Computed values

| crystal | symmetry | case | method | surface electron affinity (EA) [eV] |
|---|---|---|---|---|
| Ba₂PN₃ | P1̄, No. 2 | (001)-oriented surface, 12.5 Å thick film | GGA-PBEsol | 1.55 |